Formula, Space group, Method, Remark, Result
tetragonal cesium mercury aluminum telluride CsHg₂AlTe₄, I-42d, DFT-PBE, -, volume of the unit cell 1451 Å³; number of atoms in the cell 32; volume per atom 45.33 Å³
orthorhombic rubidium silver hafnium selenide Rb₂Ag₂HfSe₄, C222, rMS-RPBEl, -, cell volume V (Z = 2) 581.9 Å³; volume per atom 32.33 Å³
tetragonal lanthanum yttrium nickel oxide LaYNi₂O₆, P4/mmm, DFT-PBE, -, cell volume (Z = 1) 108.9 Å³
ZnO2, Pa-3, DFT-PBEsol, -, cell volume V 115.4 Å³; number of atoms in the cell 12
ZnN2O6, Pa-3, DFT-PBEsol, -, unit cell volume (36 atoms) 421.0 Å³; volume per atom 11.69 Å³
orthorhombic lithium nickel fluoride LiNiF₄, Cmmm, SevenNet-0 (machine-learned potential), -, unit cell volume (Z = 2) 128.0 Å³
monoclinic CuAg₃Zn₂Ge₂Se₈, C2, DFT-PBEsol, -, unit-cell volume 754.0 Å³; number of atoms in the cell 32
rock-salt SnTe, Fm-3m, DFT (LDA), -, volume of the conventional unit cell (Z = 4) 242.8 Å³
LaCoGe, P4/nmm, DFT (r2SCAN), doubtful: it relaxed to a cell whose proportions differ from the given one's by over 8%, unit cell volume (Z = 2) 126.7 Å³
orthorhombic Ag₃NbTe₂S₂, Cmm2, r2SCAN+rVV10, -, volume of the conventional unit cell (16 atoms) 465.0 Å³
orthorhombic NaGaSSe, I2₁2₁2₁, DFT-PBEsol, -, conventional cell volume 386.7 Å³; number of atoms in the cell 16
tetragonal intermetallic Mn₄Pd₅Sn₄, P-4m2, DFT (r2SCAN), -, unit cell volume 244.0 Å³; number of atoms in the cell 13